DFT results

[DFT (r2SCAN)] tetragonal Zr₅Ga₂Bi [I4/mcm]: states at Fermi level with spin-orbit coupling = 0.91 per eV per atom